Q: What does r²SCAN+rVV10 give for C16H14N4O5 (P-1, #2)?
A: The average Bader volume of C is 9.6 Å^3, the average Bader volume of H is 4.6 Å^3, the average Bader volume of O is 17.0 Å^3 and the average Bader volume of N is 13.3 Å^3.

Q: What does r2SCAN meta-GGA give for Mg3Ga4Al7 (C2/m, #12)?
A: The average Bader volume of Mg is 7.3 Å^3, the average Bader volume of Ga is 31.4 Å^3 and the average Bader volume of Al is 15.3 Å^3.

Task: estimate the r2SCAN meta-GGA result for Ti8CO3 (C2/m, #12).
Answer: average Bader volume of Ti 13.1 Å^3, average Bader volume of C 12.8 Å^3 and average Bader volume of O 10.3 Å^3

Q: What does r2SCAN meta-GGA give for BiMgO3 (R3, #146)?
A: The average Bader volume of Bi is 15.1 Å^3, the average Bader volume of Mg is 5.0 Å^3 and the average Bader volume of O is 14.3 Å^3.

Q: What does r²SCAN+rVV10 give for Tl2Nb3Br9 (C2/m)?
A: The average Bader volume of Tl is 31.9 Å^3, the average Bader volume of Nb is 14.8 Å^3 and the average Bader volume of Br is 32.2 Å^3.

Task: estimate the r2SCAN meta-GGA result for Pa(SO4)2Cl (P-3m1, #164).
Answer: average Bader volume of Pa 15.7 Å^3, average Bader volume of S 3.5 Å^3, average Bader volume of Cl 25.6 Å^3 and average Bader volume of O 15.7 Å^3

Q: What does r2SCAN meta-GGA give for Rb3La2InO6 (C2/m)?
A: The average Bader volume of Rb is 24.0 Å^3, the average Bader volume of La is 19.1 Å^3, the average Bader volume of In is 13.2 Å^3 and the average Bader volume of O is 16.1 Å^3.

Task: estimate the r2SCAN meta-GGA result for SrGeN2 (P21/c).
Answer: average Bader volume of Sr 17.6 Å^3, average Bader volume of Ge 9.2 Å^3 and average Bader volume of N 17.0 Å^3

Task: estimate the r2SCAN meta-GGA result for stannite Cu2CdGeSe4 (I-42m, #121).
Answer: average Bader volume of Cu 15.4 Å^3, average Bader volume of Cd 21.6 Å^3, average Bader volume of Ge 16.7 Å^3 and average Bader volume of Se 28.9 Å^3

Task: estimate the r2SCAN meta-GGA result for Pd2AuO4 (I41/a).
Answer: average Bader volume of Pd 13.3 Å^3, average Bader volume of Au 16.1 Å^3 and average Bader volume of O 10.5 Å^3

Task: estimate the r2SCAN meta-GGA result for Sc2Se (P6_3/mmc, #194).
Answer: average Bader volume of Sc 19.9 Å^3 and average Bader volume of Se 27.9 Å^3

Q: What does r2SCAN meta-GGA give for K3ReF8 (P63mc)?
A: The average Bader volume of K is 19.1 Å^3, the average Bader volume of Re is 10.1 Å^3 and the average Bader volume of F is 14.6 Å^3.